{"formula": "Cu2FeF9", "sg": "No. 164", "xc": "r2SCAN+U", "K/μ": 2.06, "vl [km s⁻¹]": 7.20, "sound velocity vT (shear mode) [km s⁻¹]": 3.91, "average sound velocity [km s⁻¹]": 4.36, "Debye temperature (ΘD) [K]": 548, "lower limit of lattice thermal conductivity [W/mK]": 1.5}
{"formula": "Ca3LaAs3", "sg": "No. 198", "xc": "r2SCAN+rVV10", "m*_DOS (electrons) [m_0]": 4.9, "effective density of states in the conduction band at 300 K [per cm³]": 2.7e+20, "energy separation to the next conduction band [eV]": 0.00, "hole effective mass mh* [m_0]": 0.45, "hole DOS mass mdh [m_0]": 0.86, "NV (300 K) [per cm³]": 2e+19}
{"formula": "beta-Ge3N4", "sg": "No. 176", "case": "zinc substituting for germanium (ZnGe), 1 out of 18", "xc": "SOGGA", "remark": "doubtful: the moment doesn't fit the electron count, so bands are partly filled on this k-mesh", "total spin moment per cell [μB]": 1.667, "max. atomic spin moment ms [μB]": 0.423}
{"formula": "CsAuTe", "sg": "No. 51", "xc": "r2SCAN+rVV10", "rigidity modulus [GPa]": 7.4, "tensile modulus [GPa]": 19.3, "Poisson ratio": 0.31, "D_calc [g/cm3]": 6.51, "bulk modulus of elasticity [GPa]": 16.8, "elastic anisotropy (universal index)": 1.1}
{"formula": "Ba3Ac2PuN6", "sg": "No. 12", "xc": "r²SCAN", "enthalpy of formation [eV per atom]": -1.01}
{"formula": "Rb2CuTaSe4", "sg": "Fddd", "case": "at 300 K", "xc": "r2SCAN+rVV10", "frequency below which phonons contribute 50% of κL in 100 nm grains [1/cm]": 32, "frequency below which phonons contribute 90% of κL in 100 nm grains [1/cm]": 83}
{"formula": "HgSbAs", "sg": "No. 156", "xc": "HSE06", "calculated VBM–CBM gap [eV]": 0.00}
{"formula": "marcasite FeTe2", "sg": "Pnnm", "case": "(101) surface, no spin", "xc": "r²SCAN", "surface ionization potential (IP) [eV]": 4.68}
{"formula": "Hg2Zn2O2(SO4)2·H2O", "sg": "No. 57", "xc": "r²SCAN", "effective mass of holes in the a direction [m_0]": 4.9, "hole effective mass along c [m_0]": 6.6, "hole mass along the b-axis [m_0]": 10}
{"formula": "Hg3Te2Cl2", "sg": "No. 199", "xc": "r2SCAN+rVV10 and r2SCAN", "remark": "signs depend on the cell's orientation", "e14 component of the piezoelectric stress tensor [C/m²]": -0.33}
{"formula": "Bi2NiGaO6", "sg": "No. 146", "case": "T = 300 K", "xc": "r2SCAN+U", "median free path ℓ of the phonons that carry heat [nm]": 59, "v_median of heat-carrying phonons [km s⁻¹]": 2.4, "median lifetime of heat-carrying phonons [ps]": 21}
{"formula": "K2CoI5", "sg": "I4mm", "xc": "r2SCAN+U+rVV10", "calculated VBM–CBM gap [eV]": 0.00}
{"formula": "C15H13N3O2", "sg": "No. 2", "xc": "r2SCAN+rVV10 shifted to the HSE06 gap", "n (λ = 589 nm, E at 5° to a)": 1.62, "index of refraction at 589 nm for light polarized 27° from the c-axis": 1.92, "refractive index at 589 nm for light polarized at 12° to b": 2.00}
{"formula": "Sr2ZnSbP", "sg": "P21/m", "case": "holes", "xc": "r2SCAN + SOC", "remark": "The undoped crystal's own electrons and holes change the coefficient by 10 μV/K or more up to 10¹⁸ per cm³ at 900 K, and the second set's often at heavier doping and lower temperature too. Those values hang on the gap, and on giving electrons and holes the same relaxation time. r2SCAN usually makes a gap too narrow. HSE06 gives these bands a gap of 0.97 eV", "Seebeck coefficient α for a doping density of 1e+18/cm³ at 900 K [μV/K]": 286, "Seebeck coefficient α for a doping density of 1e+19/cm³ at 900 K [μV/K]": 310, "Seebeck coefficient α for a doping density of 1e+20/cm³ at 900 K [μV/K]": 146}
{"formula": "CaGa2S3Se", "sg": "P1", "xc": "r²SCAN", "D_calc [g/cm3]": 3.465, "avg. NN distance rNN [Å]": 2.368, "lattice parameter a [Å]": 6.099, "lattice parameter b [Å]": 6.109, "length of lattice vector c [Å]": 6.184, "average of the 4 shortest interatomic distances from the Ca site [Å]": 2.858}
{"formula": "RuSi(20-1) surface", "sg": "No. 12", "case": "top layer Si, then Ru", "xc": "r²SCAN", "work function [eV]": 4.79}
{"formula": "Ca2PdCuP2", "sg": "No. 187", "case": "+1% (0001) biaxial strain", "xc": "r²SCAN", "strain along the (0001) plane normal [%]": -0.641}
{"formula": "Zr3PdN", "sg": "No. 63", "xc": "r²SCAN", "rigidity modulus [GPa]": 75.0, "tensile modulus [GPa]": 195, "Poisson ratio": 0.30, "D_calc [g/cm3]": 7.64, "bulk modulus of elasticity [GPa]": 162, "elastic anisotropy (universal index)": 0.15}
{"formula": "Ba2AuAl6Si4", "sg": "No. 166", "xc": "r²SCAN", "rigidity modulus [GPa]": 40.0, "tensile modulus [GPa]": 100, "Poisson ratio": 0.25, "D_calc [g/cm3]": 4.18, "bulk modulus of elasticity [GPa]": 67.7, "elastic anisotropy (universal index)": 0.61}
{"formula": "LaSnBi", "sg": "No. 63", "xc": "r²SCAN", "enthalpy of formation [eV per atom]": -0.84}
{"formula": "Hf2Rh5Au", "sg": "Pbam", "xc": "r²SCAN", "D(EF) [per eV per atom]": 0.69}
{"formula": "C13H18ClNO2", "sg": "No. 2", "xc": "r2SCAN+rVV10 shifted to the HSE06 gap", "refractive index at 589 nm for light polarized at 15° to b": 1.55, "n (λ = 589 nm, E at 38° to a)": 1.79, "index of refraction at 589 nm for light polarized 25° from the c-axis": 2.10}
{"formula": "Ir3Si", "sg": "No. 225", "xc": "MACE-MPA-0 (machine-learned potential)", "elastic stiffness constant C11 [GPa]": 134.5, "elastic stiffness constant C12 [GPa]": 395.7, "elastic stiffness constant C44 [GPa]": -1656}
{"formula": "SrFeN3", "sg": "No. 63", "xc": "r²SCAN", "largest sphere-integrated spin magnetic moment [μB]": 2.39}